According to r2SCAN, AgIn5O8 [F-43m] has a partial DOS of Ag 4d states at EF per eV and Ag atom of 1.04, a partial DOS of In 5s states at EF per eV and In atom of 0.002, a partial DOS of In 5p states at EF per eV and In atom of 0.004 and a partial DOS of O 2p states at EF per eV and O atom of 0.098.